{"formula": "SrInN", "sg": "P4/nmm, No. 129", "xc": "DFT-HSE06", "density of states within about 0.2 eV of the Fermi energy [states/eV per atom]": 0.135, "G_VRH [GPa]": 36.92, "polycrystalline Young's modulus (Hill) [GPa]": 92.84, "elastic stiffness c11 [GPa]": 95.08, "elastic stiffness c12 [GPa]": 44.37, "elastic stiffness c13 [GPa]": 36.78}